Within r2SCAN+U, Ca3Mn2O7 (Cmcm) is found to have a max. atomic-sphere spin moment ms of 2.51 μB and a total energy of the lowest non-AM ordering minus that of the lowest AM ordering of -0.3 meV per magnetic atom.
MoNbC (#43) was studied in r²SCAN (remark: metallic, and in good metals electrons carry most of the heat), where its K/μ equals 1.91, its compressional wave velocity equals 7.39 km s⁻¹, its transverse sound velocity equals 4.10 km s⁻¹, its average acoustic velocity equals 4.57 km s⁻¹, its Debye temperature equals 577 K and its minimal lattice thermal conductivity (k_min) equals 1.6 W/m-K.
ZnRh₃Hf₂ (#164) was studied in r²SCAN, where its ρλ product along the least favorable axis equals 13.8 ×10⁻¹⁶ Ω m².
The (101) surface of GdPd2Si (Pnma) (ending in Gd over Gd and Pd2Si) was studied in r²SCAN, where its surface relaxation Δz of the outer Gd atoms (relative to the slab center, outward positive) equals -0.15 Å.
YCu4Ge2 (Cmmm) was studied in r²SCAN, where its avg. Bader vol. (Y) equals 15.6 Å³, its avg. Bader vol. (Cu) equals 13.3 Å³ and its avg. Bader vol. (Ge) equals 19.0 Å³.
Ga₄AuCu (#123) was studied in r²SCAN, where its copper 3d occupation number per atom equals 9.6, its centroid of the occupied Cu 3d PDOS (EF = 0) equals -4.03 eV, its gold 5d occupation number per atom equals 9.5, its centroid of the occupied Au 5d PDOS (EF = 0) equals -5.73 eV, its gallium 4s occupation number per atom equals 1.2 and its centroid of the occupied Ga 4s PDOS (EF = 0) equals -6.45 eV.
The Au self-interstitial in GaAuS₂ (#9) was studied in HSE06, where its trap level Et − Ev (+1/−1) equals 1.61 eV and its trap depth Ec − Et (+1/−1) equals 0.53 eV.
As2ZrO5 (Cmc21) was studied in r2SCAN+D3(BJ), where its orientationally averaged effective hole mass (harmonic average) equals 1.778 mₑ.
Within an optimally tuned hybrid with spin-orbit coupling, NbBaRbO₄ (#19) is found to have a computed band gap of 7.01 eV.
MnGeF₆ (#148) was studied in r2SCAN+U shifted to the HSE06 gap, where its refractive index perpendicular to the c axis at 589 nm equals 1.46 and its refractive index nc at 589 nm equals 1.47.
monazite-type CaSO₄ was studied in r²SCAN, where its single-crystal elastic constant C46 equals -8.0 GPa.
a (202̄1)-oriented Ru₆ScP₄ surface (#187) (outermost layer P, subsurface Ru) was studied in r²SCAN, where its vacuum work function equals 4.52 eV.
Within r2SCAN+rVV10 with HSE06 band edges, the O self-interstitial in ZrOTe (#129) (in the growth that favours it most) (remark: further charges may be stable) is found to have a formation energy at the VBM for charge state 0 of 1.91 eV and a formation energy at the VBM for charge state -2 of 5.01 eV.
Within r²SCAN, AlZr₂Si₂ (#71) is found to have a ħω_p (intraband, unscreened) of 4.29 eV, a minimum Drude plasma frequency over polarization directions of 3.61 eV, a lowest plasmon excitation energy of 17.45 eV, a solar absorptance αs (opaque) of 45 %, a luminous transmittance of a 10 nm thick film of 21 % and a spectral width of the hyperbolic regime of 0.00 eV.
Ta₃SnTe₆ (#193) was studied in r2SCAN+rVV10, where its interband ε2 at 3 eV equals 11 and its interband ε2 at 5 eV equals 9.6.
Within r²SCAN, Pt₇Fe₃ (#12) is found to have a modulus of elasticity in shear of 73 GPa and a Young modulus of 199 GPa.
Within r²SCAN, TiMn₂ZnO₆ (#146) (-1.5% biaxial strain in the (0001) plane) is found to have a magnetic moment of 0.20 μB/atom.
Within r2SCAN with HSE06 band edges, a B monovacancy in Ba₂CaB₂O₆ (#12) (in the growth that favours it most) (remark: further charges may be stable) is found to have a midgap formation energy of 2.05 eV.
Within r²SCAN, Al₅Pd₄Ru (#123) is found to have a single-crystal elastic constant C11 of 259 GPa, a single-crystal elastic constant C12 of 150 GPa, a single-crystal elastic constant C13 of 135 GPa, a single-crystal elastic constant C33 of 262 GPa, a single-crystal elastic constant C44 of 95.1 GPa and a single-crystal elastic constant C66 of 102 GPa.
In₄Sc₂O₉ (#165) was studied in r²SCAN, where its electronic contribution to the dielectric constant equals 4.33, its ε_ionic equals 9.83, its refractive index n equals 2.08, its n_max − n_min equals 0.062, its optical reflectivity at photon energies below Eg equals 0.123 and its clamped-ion polarisability equals 23.4 Å³ per formula unit.
Within r²SCAN, Pt₅Ni₇ (#21) is found to have a magnetic moment of 0.59 μB/atom.
Within r²SCAN, Al₅Se₈ (#216) is found to have an aluminum 3p occupation number per atom of 1.7, a selenium 4p occupation number per atom of 4.5 and a centroid of the occupied Se 4p PDOS (EF = 0) of -2.34 eV.
UHg₂Rb₂Br₆ (#12) was studied in r2SCAN+rVV10, where its occupied U 5f band center relative to the valence band maximum equals -0.72 eV, its bromine 4p occupation number per atom equals 5.4 and its occupied Br 4p band center relative to the valence band maximum equals -2.61 eV.
Within r2SCAN + spin-orbit coupling, hole-type charge carriers in V₂O₅ (#9) is found to have a Seebeck coefficient at 900 K and a carrier concentration of 1e+18 cm⁻³ of 800 uV/K, a Seebeck coefficient at 900 K and a carrier concentration of 1e+19 cm⁻³ of 602 uV/K, a Seebeck coefficient at 900 K and a carrier concentration of 1e+20 cm⁻³ of 404 uV/K and a Seebeck coefficient at 900 K and a carrier concentration of 1e+21 cm⁻³ of 208 uV/K.